Calculated properties

Task: estimate the r2SCAN0 result for cubic europium difluoride (Fm-3m).
Answer: calculated bandgap 3.37 eV